- L11 CoPt: PBEsol net moment per formula unit 2.12 μB
- PtCdIn [P4/nmm]: r²SCAN total magnetic moment 0.00 μB per formula unit
- Rh7Ge [Cmmm]: r²SCAN total spin moment 0.00 μB/formula unit
- BeCo [Pm-3m]: HSE06 total magnetic moment 0.01 μB per formula unit
- Rb2PdF5 [P4/mmm]: r2SCAN+rVV10 magnetic moment 0.00 μB per formula unit
- Ca4HfAs4 [P212121]: r²SCAN magnetic moment 0.00 μB per formula unit
- Ca4Zr3O10 [Pbca]: r²SCAN total spin moment 0.00 μB per formula unit
- Fe2AuAs [P2_1/m]: r2SCAN+rVV10 (remark: the magnetic order is undecided) total magnetic moment 5.50 μB per formula unit
- CrTa2S6 [P-31m]: r²SCAN total spin moment per formula unit 4.00 μB
- Mn3Zn7 [C2/m]: r²SCAN total magnetic moment 10.55 μB per formula unit
- Ni9AuBi2 [P4/mmm]: r²SCAN (remark: another spin order may be lower) net moment per formula unit 1.56 μB
- InNbO2F [P4/mmm]: r²SCAN total spin moment 0.00 μB/formula unit
- FeCo2Rh [I-4m2]: HISS (remark: another spin order may be lower) total magnetic moment 7.93 μB per formula unit
- Li2CoSn5 [I-42d]: r²SCAN magnetic moment 0.00 μB per formula unit
- Mn3Zn5O8 [Cm]: r²SCAN (remark: another spin order may be lower) total magnetic moment 4.99 μB per formula unit
- CsCl-type GdRh: r²SCAN total spin moment 6.95 μB per formula unit
- LaCuBeSi2S7 [P31]: r²SCAN total magnetic moment per formula unit 0.00 μB
- Mg6NiFeO8 [Pmmm]: r2SCAN+U total spin moment per formula unit 0.00 μB
- NiFe6Ge6 [Immm]: r²SCAN (remark: other calculations of this phase find no net moment) magnetic moment 13.33 μB per formula unit
- Pd33Se4 [Cmmm]: r2SCAN+rVV10 (remark: the magnetic order is undecided) total spin moment 8.84 μB per formula unit
- Au6InAl2 [C2/c]: r2SCAN+rVV10 total spin moment 0.00 μB per formula unit
- Cr2Co3Ge2 [R3m]: r²SCAN total spin moment 0.00 μB/formula unit
- CdSb2S3I2 [C2/m]: r2SCAN+D4 magnetic moment 0.00 μB/formula unit
- LuAuGe [P63mc]: r²SCAN magnetic moment 0.00 μB/formula unit
- RuIrCo [P3m1]: LAK (remark: another spin order may be lower) magnetic moment 2.32 μB per formula unit
- EuGa2Se4 [Fddd]: rev-vdW-DF2 (remark: in its own antiferromagnetic order) magnetic moment 0.00 μB/formula unit
- Fe6CGe2 [P-62m]: HSE06 (remark: doubtful: the cell isn't fully relaxed; another spin order may be lower) total spin moment 18.24 μB/formula unit
- Mg3MnCo8 [R3m]: r²SCAN magnetic moment 17.23 μB/formula unit
- Ba2CoF6 [P-1]: r2SCAN+U total magnetic moment 0.00 μB per formula unit
- YNi2P2 [I4/mmm]: r²SCAN net moment per formula unit 0.00 μB
- Mn8Co13Sb8 [R3m]: r²SCAN total magnetic moment per formula unit 39.08 μB
- CrNb3N3 [Pm-3m]: PBE total spin moment 2.83 μB/formula unit